RuIr3 [Fmmm] by MACE-MPA-0 (machine-learned potential) => unit cell volume (Z = 4) 228.6 Å³